Computed values

1. tetragonal Os4CsP3 (P4/mmm, No. 123): PBE M_tot 0.00 μB per formula unit
2. tetragonal AgCo2Ti (P4/mmm, No. 123): PBE (remark: another spin order may be lower) total magnetic moment per formula unit 0.83 μB
3. NbBeSi (P4/nmm): r²SCAN total magnetic moment 0.00 μB/formula unit
4. triclinic HfYO2N (P1, No. 1): r²SCAN net moment per formula unit 0.00 μB
5. Ag5AlTe4 (P-42m): r²SCAN+rVV10 total spin moment per formula unit 0.00 μB
6. orthorhombic chromium tantalate (Cmmm, No. 65): vdW-DF-C09 (remark: other calculations of this phase find no net moment) total spin moment 3.0 μB/formula unit
7. rhombohedral SnKH3 (R3m, No. 160): r²SCAN+rVV10 total spin moment 0.00 μB per formula unit
8. cubic Mn3Si3B2O12 (Ia-3d, No. 230): r²SCAN+U magnetic moment 0.00 μB per formula unit
9. cubic PbPtTi6 (Pm-3, No. 200): r²SCAN (remark: the magnetic order is undecided) magnetic moment 0.00 μB/formula unit
10. Ca3TmRh8 (R3m): r²SCAN (remark: 4f moments left out) magnetic moment 0.00 μB/formula unit
11. triclinic LaAuO6Se (P-1, No. 2): r²SCAN+rVV10 net moment 0.00 μB/formula unit
12. orthorhombic ULiKSe3 (Cmcm, No. 63): r²SCAN+rVV10 total spin moment 2.00 μB per formula unit
13. BaMn2Sn2 (I4/mmm): WC total magnetic moment 0.00 μB per formula unit
14. orthorhombic GaHg2CuTe4 (Pmn21, No. 31): HSE06+D3 magnetic moment 0.00 μB per formula unit
15. tetragonal europium orthoniobate (I41/a, No. 88): r²SCAN (remark: the magnetic order is undecided) magnetic moment 6.0 μB/formula unit
16. triclinic Ba3O7Te2 (P-1, No. 2): r²SCAN magnetic moment per formula unit 0.00 μB